Simulation summary

- Mg3(BO3)2 in #58: DFT (PBEsol) unit cell volume 204.6 Å³, number of atoms in the cell 22
- NiCoMnF6 in #65: r2SCAN+U volume of the unit cell 432.4 Å³, number of formula units Z 4